First-principles data

r²SCAN shifted to the HSE06 gap gives YPS in Pnma a refractive index at long wavelengths of 3.21, an electronic permittivity of 10.3, a refractive index at 589 nm of 3.60, a birefringence at long wavelengths of 0.351, a birefringence at 589 nm of 0.694 and an onset of direct absorption at 1 per μm of 0.95 eV.

r2SCAN predicts that intermetallic HfNb3Mn8 in Cm has a log moment slope with log volume of 1.72 and a hydrostatic bulk modulus of 103 GPa.

r2SCAN gives intermetallic Sc4Ag3Ga in Im-3m a density of 6.05 g/cm³, an energy above competing phases of 9 meV/atom, a cohesive energy of 3.82 eV/atom and a states at Fermi level of 0.43 per eV per atom.

r²SCAN+rVV10 with HSE06 band edges gives a V2B3(010) (Cmcm) contact on Ba2ZnAs2(010) (Ibam) (remark: this method failed a lab check: a barrier's change between two metals on one substrate) an electron barrier of 0.0622 eV and a hole barrier of 1.05 eV.